Calculated properties

Task: estimate the DFT (PBEsol) result for Hf2InN in R3m.
Answer: cell volume (hexagonal axes) 196.4 Å³ and number of atoms in the cell 12

Task: estimate the SevenNet-l3i5 (machine-learned potential) result for OsMoTa₂ in Fm3̄m.
Answer: unit cell volume 263.7 Å³, number of atoms in the cell 16 and volume per atom 16.48 Å³

Task: estimate the DFT (PBEsol) result for TiNb2B6 in R-3m.
Answer: unit-cell volume (hexagonal axes) 239.4 Å³ and number of atoms in the cell 27

Task: estimate the r2SCAN meta-GGA result for CsNO₂ in P3₁21.
Answer: volume of the conventional unit cell (Z = 3) 240.6 Å³ and volume per atom 20.05 Å³

Q: What does r2SCAN meta-GGA give for La2Ni5C3 in P4/mbm?
A: The volume of the unit cell is 275.4 Å³ and the number of formula units Z is 2.

Q: What does RPBE give for Ti2Ag in I4/mmm?
A: The conventional cell volume is 107.5 Å³ and the number of atoms in the cell is 6.

Q: What does DFT (PBE) give for Al₂Sc₂YN₅ in Immm?
A: The unit cell volume is 224.1 Å³ and the number of formula units Z is 2.

Q: What does PET-OMat-S (machine-learned potential) give for WLuO₄ in C2/c?
A: The volume of the unit cell (24 atoms) is 289.8 Å³ and the volume per atom is 12.08 Å³.

Q: What does HSE06 hybrid DFT give for MgAl2Se2S2 in C2?
A: The volume of the conventional unit cell is 329.5 Å³ and the number of atoms in the cell is 14.

Q: What does r2SCAN meta-GGA give for ZnCdMg₂O₄ in Cmmm?
A: The unit cell volume is 168.2 Å³ and the number of formula units Z is 2.

Task: estimate the r2SCAN+U+rVV10 result for VO₂F in Cm.
Answer: volume of the conventional unit cell 91.20 Å³ and number of atoms in the cell 8

Task: estimate the DFT (PBEsol) result for Al₂TlCAs in P4mm.
Answer: unit-cell volume (5 atoms) 100.8 Å³

Task: estimate the r2SCAN meta-GGA result for CdZnO2 in P3m1.
Answer: unit cell volume (16 atoms) 225.0 Å³

Task: estimate the r2SCAN meta-GGA result for TiZrC₂ in R3̄m.
Answer: volume of the conventional unit cell (hexagonal axes) 139.4 Å³ and number of formula units Z 3

Q: What does MACE-MPA-0 (machine-learned potential) give for MnFe11Ir4 in Pm-3m?
A: The conventional cell volume is 206.6 Å³ and the number of atoms in the cell is 16.

Q: What does AM05 give for Ag₂Si₃ in P3̄m1?
A: The unit cell volume is 88.51 Å³, the number of atoms in the cell is 5 and the volume per atom is 17.70 Å³.

Q: What does DFT (PBEsol) give for CrLiO₂ in C2/m?
A: The unit cell volume is 67.78 Å³, the number of atoms in the cell is 8 and the volume per atom is 8.473 Å³.

Task: estimate the SCAN result for 2-MnP4 in P-1.
Answer: volume of the conventional unit cell 143.6 Å³ and number of atoms in the cell 10

Task: estimate the r2SCAN meta-GGA result for Zn₃Ag in Pmmn.
Answer: unit-cell volume (8 atoms) 118.2 Å³

Q: What does r2SCAN meta-GGA give for PdSrLi₃ in I4mm?
A: The cell volume V is 235.7 Å³ and the number of formula units Z is 2.

Task: estimate the DFT (PBEsol) result for Mn6P2N in C2/m.
Answer: cell volume (18 atoms) 186.3 Å³

Q: What does DFT (PBEsol) give for Ag₂SiSe₂Te in Cmc2₁?
A: The cell volume V is 618.5 Å³ and the number of atoms in the cell is 24.

Task: estimate the vdW-DF3-opt1 result for Fe₄Sc₂SiGeC₂ in Amm2.
Answer: cell volume 243.1 Å³ and number of formula units Z 2

Task: estimate the PET-OMAD-S (machine-learned potential) result for ordered Ta₁.₅Nb₀.₅Ga in Amm2.
Answer: cell volume 202.0 Å³ and number of atoms in the cell 12